formula & symmetry & case & theory & remark & result \\
\hline
BiInO2 (10-10) surface & R-3m & d_slab = 8.7 Å & HISS & - & E_vac − EF 3.71 eV \\
ZnBe3Se4 & P-43m & - & r²SCAN's bands fitted to HSE06's (with spin-orbit coupling) & - & band gap used in the calculation (HSE06 with spin-orbit coupling) 3.39 eV \\
CaInAl & P-6m2 & - & r2SCAN & - & imaginary dielectric function ε2 (interband only) at 0.5 eV 41; imaginary dielectric function ε2 (interband only) at 0.75 eV 8.4; imaginary dielectric function ε2 (interband only) at 1 eV 4.1; imaginary dielectric function ε2 (interband only) at 1.25 eV 6.3; imaginary dielectric function ε2 (interband only) at 1.5 eV 16; imaginary dielectric function ε2 (interband only) at 2 eV 25 \\
CuS3ScSn & Pnma & - & r2SCAN & - & ΔE_hull 14 meV atom⁻¹; cohesive energy 4.48 eV per atom; mass per unit volume 4.28 g/cm^3; energy of formation including the spin-orbit interaction -1.140 eV per atom \\
Ag3AuSeS & I213 & self-trapped electron & r2SCAN & no self-trapped carrier was found & self-trapping energy 0.00 eV \\
C11H13Cl2N3O8 & P21 & - & r²SCAN+rVV10 & - & a-axis hole effective mass 1.8 m_0 \\
EuNaO4Si & Pnma & - & r²SCAN shifted to the HSE06 gap & - & static index of refraction (electronic only) 1.70; ion-clamped dielectric constant 2.88; refractive index at 589 nm 1.73; Δn (long-wavelength limit) 0.069; 589 nm birefringence 0.081; Abbe coefficient 23 \\
TiTa2Se4S2 & P3m1 & - & HSE06 & - & largest sphere-integrated Ta moment magnitude 0.46 Bohr magnetons \\
amorphous ZrO2 covered by largely disordered Lu3Pt, with 4.5 interfacial O atoms per nm² & - & - & r²SCAN with HSE06 band edges & a learned potential made the glass; doubtful & Schottky barrier to the valence band 4.386 eV \\
GdNiSb2 (001) surface & P4/nmm & terminated by half a layer of Sb over Gd & r2SCAN & - & half the trace of the surface stress tensor (tensile positive) 0.9 N/m \\
MgIn2Te4 & Ama2 & - & HSE06 & - & atomic volume 36.1 Å^3/atom \\
Hf2SnP & P63/mmc & - & the Boltzmann equation for a metal (on r²SCAN's electron-phonon coupling, with PBEsol's spin-orbit correction) & - & conduction-electron mean free path at 300 K calculated with r2SCAN plus any correction for spin-orbit interaction 2.8 nm; intrinsic (phonon-limited) resistivity ρe-ph at T = 300 K (r²SCAN plus SOC correction, if any) 62.30 μΩ·cm; 300 K resistivity of 8-nm-wide square nanowires from r2SCAN, corrected for spin-orbit interaction where applicable 72.0 μΩ·cm; Drude scattering time τ at 300 K 4.64 fs; resistivity anisotropy ρ_max/ρ_min (r2SCAN, with any spin-orbit correction) 1.43; r2SCAN electron-phonon resistivity at 300 K in the lowest-resistivity direction, including any SOC correction 56.05 μΩ·cm \\
Al2S4Zn & I-42m & - & r2SCAN & - & absolute value of eQV_zz/h at the aluminum nucleus 1.24 MHz; highest nuclear quadrupole resonance frequency of aluminum 0.371 MHz; Vzz(S) -8.08 ×10²¹ V/m²; asymmetry parameter η of the S EFG tensor 0.23; absolute value of eQV_zz/h at the sulfur nucleus 13.6 MHz; highest nuclear quadrupole resonance frequency of sulfur 6.84 MHz \\
O2Pd6Ra9 (10-11) surface & R-3 & - & r2SCAN & - & E_vac − EF 2.35 eV \\
C6H2Ag2N2O4 & P43 & - & r²SCAN+rVV10 & - & calculated nonpolar reference bandgap 0.33 eV \\
AcF4Na & P4/mmm & - & HSE06 & - & calculated energy band gap 8.42 eV \\
Ba4N2HCl & R-3m & - & HSE06 & - & minimum optical phonon frequency ω_min at the Γ point (imaginary modes negative) 25.33 cm⁻¹ \\
C14H8CuN8 & Cc & - & r²SCAN+rVV10 & - & saturation magnetisation μ_0M_s 0.035 T \\
AlBaIr & Pnma & - & r2SCAN & - & CIELAB lightness L* 78; CIELAB red-green coordinate a* 0.00; b* value 3; CIE 1976 a,b chroma 4 \\
AuCd2LaTe4 & P2/m & - & AM05 & - & calculated energy band gap 0.00 eV \\
BiGaO6Sr2 & I4/m & electrons & HSE06 + spin-orbit coupling & - & Seebeck coefficient at 600 K and a carrier concentration of 1e+18 cm⁻³ -431 uV/K; Seebeck coefficient at 600 K and a carrier concentration of 1e+19 cm⁻³ -239 uV/K; Seebeck coefficient at 600 K and a carrier concentration of 1e+20 cm⁻³ -85 uV/K \\
Mg4Zn3Ga4 & P2/m & - & r2SCAN & - & CIELAB lightness L* 91; CIELAB red-green coordinate a* -2; b* value 4; CIE 1976 a,b chroma 4 \\
Mo3Nb2Ti & Cmm2 & - & PBEsol & - & bulk modulus K 207 GPa \\
Bi2Hf3P2Ta & P3m1 & - & HSE06 & - & calculated energy band gap 0.00 eV \\